First-principles data

| Crystal | Symmetry | Theory | Hyperbolic bandwidth [eV] | Mean interband ε″ (800–2500 nm) |
|---|---|---|---|---|
| La3Au4Zn4 | Immm | r²SCAN | 0.00 | 46 |
| orthorhombic Mg2Cu2Al | Immm | r²SCAN | 0.00 | 41 |
| BaIrAl2 | R3m | r²SCAN | 0.08 | 30 |
| Sc6MnGa2 | P-62m | r²SCAN | 0.00 | 29 |
| monoclinic LaMg3Ir2 | C2/m | r²SCAN | 0.00 | 41 |
| orthorhombic La5As4S | Immm | r²SCAN+rVV10 | 0.00 | 0.75 |
| monoclinic MgZn11Al | C2/m | r²SCAN | 0.00 | 96 |
| hexagonal Mg14CuSn | P-6m2 | r²SCAN | 0.00 | 80 |
| tetragonal ZnIn2Sn | P4/mmm | r²SCAN | 0.00 | 60 |
| hexagonal YRh2Cu3 | P6/mmm | r²SCAN | 0.00 | 42 |
| orthorhombic Sc3Mg | Immm | r²SCAN | 0.00 | 30 |
| orthorhombic Sc5As4S | Immm | r²SCAN | 0.00 | 4.3 |